[r²SCAN+rVV10] amorphous Si76Sr14Al5B5 oxide (remark: a learned potential made the glass): electronic dielectric constant = 2.34, static dielectric constant ε_0 = 5.41
[r2SCAN] Sc₃Rh₄Ge (P4/mmm): minimum rhodium–germanium bond distance d_min = 2.71 angstrom, minimum scandium–rhodium bond distance d_min = 2.71 angstrom
[r²SCAN+U+rVV10] CsLiCo₂Si₄O₁₀F₂ (C2/m): theoretical bandgap energy = 3.70 eV
[r2SCAN] EuNpP₂ (R-3m): Fermi-level density of states = 1.22 per eV per atom
[r2SCAN] ScAsO4 (P21/c): mean atomic volume = 10.4 Å³/atom
[r2SCAN] SrRuRhP₂ (I-4m2): Ru 4d electron count per atom (filled states) = 7.5, barycentre of the filled part of the Ru 4d band referenced to the Fermi energy = -3.32 eV, Rh 4d electron count per atom (filled states) = 8.3, barycentre of the filled part of the Rh 4d band referenced to the Fermi energy = -3.84 eV, P 3p electron count per atom (filled states) = 3.7, barycentre of the filled part of the P 3p band referenced to the Fermi energy = -4.67 eV
[r2SCAN] HfZr₃ (P6₃/mmc): real relative permittivity (n² − k²) at 633 nm = -2.4, imaginary part of the dielectric function at 633 nm = 30
[r2SCAN] LiTiSi₂O₆ clinopyroxene (C2/c), neutral V_O: ΔM_tot per vacancy = 0.00 μ_B
[r²SCAN+rVV10 with HSE06 band edges] PtS₂ (platinum disulfide) (R-3m), Cl_S: emission FWHM at 300 K for hole capture in charge state 0 = 0.36 eV
[r²SCAN+rVV10] KNdSiS₄ (P2₁) (remark: 4f levels left out): spontaneous electric polarisation (P_s) = 7.5 μC/cm², ferroelectric switching barrier (upper bound) = 2.8 meV atom⁻¹, polar well depth ΔE per atom (upper bound) = 2.8 meV atom⁻¹, upper bound on the ideal switching field = 3.8 MV/cm, energy difference ΔE (non-polar reference minus polar structure) = 2.8 meV atom⁻¹
[r²SCAN+rVV10 with HSE06 band edges] Cu3TaTe4 (P-43m), Cu on Ta's site, in the growth that favours it most: formation energy at the VBM for charge state -3 = 4.97 eV, formation energy at the VBM for charge state -4 = 7.03 eV
[r²SCAN+rVV10] CrIr₂ (Cmcm), (0 0 1) surface, 6.4 Å film: mean density of states in a window of roughly ±0.2 eV centred on E_F = 0.844 states/eV per atom
[SevenNet-0 (machine-learned potential)] BaSrGa₂Al₂ (P4mm): C44 = 11.65 GPa, Poisson's ratio (Voigt–Reuss–Hill average) = 0.339, aggregate compressional wave velocity V_P = 3.201 km/s, aggregate shear-wave velocity V_S = 1.581 km/s, θ_D from the mean sound velocity = 175.2 K
[r2SCAN] Y₄RuRh (C2/c): mean Bader charge on yttrium atoms = 1.29 e, mean Bader charge on ruthenium atoms = -2.38 e, mean Bader charge on rhodium atoms = -2.77 e
[r²SCAN with HSE06 band edges] alpha′-gallium(III) sulfide (Cc), P_S, site 4a at 0.36 0.41 0.12: charge-state transition level (+/0) referenced to the VBM = 0.12 eV, charge-state transition level (+/0) under the CBM = 2.83 eV, charge-state transition level (0/−) referenced to the VBM = 0.86 eV, charge-state transition level (0/−) under the CBM = 2.09 eV
[r²SCAN+rVV10 shifted to the HSE06 gap] C₇H₇CoNO₆ (C2/c): energy at which direct absorption first reaches 1 per micrometre = 3.77 eV, theoretical absorption onset energy minus bandgap = 0.03 eV, energy at which direct absorption first reaches 10 per micrometre = 3.88 eV, direct-transition absorption coefficient α(589 nm) = 0.00 per μm, ideal PCE at 0.5 μm absorber thickness (direct transitions only) = 0.3 %